1. Sc2PdAu [Fm-3m], 197Au Mössbauer spectrum: DFT (r2SCAN) quadrupolar splitting for Au 0.00 mm/s
2. NaLaTiO4 [P4/nmm]: DFT-PBEsol lowest zone-centre optic mode frequency (negative when imaginary) 66.65 cm-1
3. τ-manganese aluminum: DFT (r2SCAN) scattering efficiency of the most intense Raman band 0 ×10⁻⁹ per cm per sr, spectrally integrated Raman efficiency (all bands) 0 ×10⁻⁹ per cm per sr
4. monoclinic Eu5Pt2 [No. 15]: DFT (r2SCAN) compression modulus 36 GPa
5. wurtzite beryllium oxide [No. 186], +2.25% shear strain between [1-100] and [11-20]: DFT (r2SCAN) ⟨dNN⟩ 1.636 Å, shortest Be–X distance (X in the first shell) 1.636 Å, first-shell Be bond distance (max.) 1.650 Å
6. inverse spinel nickel indium sulfide [No. 74], at 600 K: DFT (r2SCAN) median free path of the heat carriers 70 nm, median vg of heat-carrying phonons 2.8 km/s, median relaxation time of heat-carrying phonons 21 ps
7. CsCl-type indium monotelluride: r2SCAN+rVV10 formation energy from the elements -0.12 eV/atom; vs experiment: InTe (I4/mcm): formation enthalpy = -17.2 kcal/mol (298 K)
8. trigonal NiGa2Sb3 [No. 156]: r2SCAN+rVV10 ρ_calc 6.34 g/cm^3, formation energy with respect to competing phases 215 meV/atom, E_coh 3.25 eV/atom, electronic density of states at the Fermi level N(EF) 0.36 per eV per atom
9. tetragonal Ga3NSb2 [No. 119], on the lattice of In3NSb2: hybrid DFT (HSE06) calculated band gap Eg 0.00 eV
10. LaMg2InSn [Cmcm]: DFT (r2SCAN) width of the hyperbolic region 0.00 eV, average imaginary part of the interband relative permittivity (800–2500 nm) 47
11. monoclinic MnTa6C3S6 [No. 12]: DFT (r2SCAN) abs(m_spin) on Mn (SOC) 4.21 μ_B
12. tetragonal WPtCd [No. 129], +1.5% biaxial strain in the (001) plane: MACE-MPA-0 (machine-learned potential) elastic strain energy 6.113 meV/atom, average in-plane normal stress (+ tensile, − compressive) 3.619 GPa
13. tetragonal Na6BaO4 [No. 137]: DFT (r2SCAN) energy separation between the two highest valence bands 0.00 eV
14. monoclinic C12H18N4O6 [No. 14]: r2SCAN+rVV10 NN H–O separation 0.99 Å, NN C–H separation 1.08 Å, NN C–O separation 1.22 Å, NN C–N separation 1.29 Å
15. AuTe2Cl [Cmcm], electrons: HSE06 + spin-orbit coupling thermopower at 600 K for a doping level of 1e+18 cm⁻³ 8 μV/K, thermopower at 600 K for a doping level of 1e+20 cm⁻³ -19 μV/K, thermopower at 600 K for a doping level of 1e+21 cm⁻³ -90 μV/K
16. cubic carbon [No. 227], substitutional Li dopant: r2SCAN with HSE06 band edges acceptor ionization energy (0/-) 2.44 eV, E_CBM - E(0/-) 2.86 eV, E(-/2-) - E_VBM 3.45 eV, E_CBM - E(-/2-) 1.86 eV